First-principles data

Formula & Symmetry & Case & Method & Remark & Result \\
\hline
monoclinic BaIn2(P2O7)2 & C2/c & holes & HSE06+SOC & The holes are so heavy that they may hop rather than move in bands, which the calculation assumes & Seebeck coefficient at 300 K (doping 1e+18 per cm³) 710 μV/K; Seebeck coefficient at 300 K (doping 1e+19 per cm³) 512 μV/K; Seebeck coefficient at 300 K (doping 1e+20 per cm³) 314 μV/K; Seebeck coefficient at 300 K (doping 1e+21 per cm³) 124 μV/K \\
orthorhombic osmium chloride OsCl4 & Cmmm & - & r2SCAN+rVV10 and HSE06 & - & static dielectric constant 5.5 \\
monoclinic mercury palladium neptunium oxide Hg2PdNpO6 & C2/m & - & r2SCAN+U & - & energy above hull 61 meV/atom; density 10.04 g/cm³ \\
(311) rock-salt LiBr surface & - & - & r²SCAN & - & surface energy 0.26 J/m2 \\
tetragonal Ni-Au-Zn compound NiAu2Zn5 & I4/mmm & - & r²SCAN & metallic, and in good metals electrons carry most of the heat & bulk over shear modulus 4.76; longitudinal sound speed 3.81 km/s; transverse sound speed 1.54 km/s; mean sound speed 1.75 km/s; Debye temperature 215 K; minimum lattice thermal conductivity 0.66 W/(m K) \\
hexagonal cesium rubidium selenide CsRbSe2 & P-62m & - & r2SCAN+rVV10 & - & energy above hull 24 meV/atom; cohesive energy 2.88 eV/atom; density 3.80 g/cm³ \\
tetragonal AlAsSiO & P4/nmm & - & GGA-PBEsol & - & density of states within about 0.2 eV of the Fermi level 0.251 states/eV per atom \\
CsCl-type LaZn & Pm-3m & - & r²SCAN & has imaginary modes & most imaginary phonon frequency -15 cm-1; highest phonon frequency 124 cm-1 \\
cubic palladium germanide Pd7Ge & Fm-3m & - & r²SCAN & - & density 11.44 g/cm³; energy above competing phases 48 meV/atom; cohesive energy 4.26 eV/atom; states at Fermi level 1.21 per eV per atom \\
YCu6O8 & Fm-3m & - & HSE & - & calculated gap of one spin 2.53 eV \\
Ba4Ag5Au2 & P2/m & - & r²SCAN & - & unscreened plasma energy of free electrons 2.43 eV; least unscreened plasma energy over polarisations 2.08 eV; lowest plasmon 8.33 eV; plasmonic quality −ε1/ε2 at 633 nm 0.41; sunlight absorbed by an opaque piece 45 %; daylight through a 10 nm film 41 % \\
tetragonal CaNiPN & P4/nmm & - & r²SCAN & - & electrons per atom (filled shells, Ni 3d) 8.9; band centre from the Fermi level (filled shells, Ni 3d) -2.86 eV; electrons per atom (filled shells, P 3p) 3.3; band centre from the Fermi level (filled shells, P 3p) -5.49 eV; electrons per atom (filled shells, N 2p) 4.5; band centre from the Fermi level (filled shells, N 2p) -3.91 eV \\
tetragonal barium bismuth copper oxide Ba4Bi3CuO12 & I4/mmm & - & r2SCAN+U & - & magnetisation 0.016 T; spin polarisation at Fermi level -40 % \\
monoclinic sodium magnesium cobalt oxide Na3MgCo2O6 & C2 & - & r2SCAN+U & - & energy above hull 0.0 meV/atom; density 4.38 g/cm³ \\
MnCo4Al2Ga & Pmmm & - & PET-OMat-S (machine-learned potential) & - & formation energy -0.39 eV/atom \\
orthorhombic Ba2GaAs2F & Ibam & - & HSE06+D3 & - & calculated band gap 1.28 eV \\
orthorhombic SrHfO3 & Pnma & Ce_Sr defect & HSE & further charges may be stable & emission width at 300 K (electron capture at charge +2) 0.71 eV \\
hexagonal Ag-Cu-Sn compound AgCu2Sn2 & P-6m2 & - & GGA-PBEsol & - & formation energy 0.20 eV/atom \\
tetragonal mercury beryllium selenide Hg4BeSe5 & I-4 & holes & HSE06+SOC & - & highest power factor over relaxation time (300 K) 6.2 ×10¹⁰ W/(m K² s); highest power factor over relaxation time (600 K) 22 ×10¹⁰ W/(m K² s); highest power factor over relaxation time (900 K) 39 ×10¹⁰ W/(m K² s) \\
orthorhombic Pm(SO4)F & Pnma & - & r²SCAN & 4f levels left out & energy above hull 1 meV/atom; density 4.34 g/cm³ \\
cubic rubidium copper mercury fluoride Rb4Cu3HgF12 & Im-3m & - & r²SCAN & - & states at Fermi level with spin-orbit coupling 0.17 per eV per atom \\
hexagonal tantalum cobalt arsenide TaCo2As3 & P6_3/mmc & - & r2SCAN+rVV10 & - & volume 14.7 Å³/atom \\
orthorhombic barium magnesium hafnium selenide Ba2MgHfSe5 & Cmc2_1 & - & r2SCAN+rVV10 & - & energy above hull 45 meV/atom; cohesive energy 4.84 eV/atom; density 5.69 g/cm³; formation energy with spin-orbit coupling -1.900 eV/atom \\
triclinic C4H11NO6P2 & P-1 & - & r2SCAN+rVV10 & - & electron effective mass 0.92 m_e \\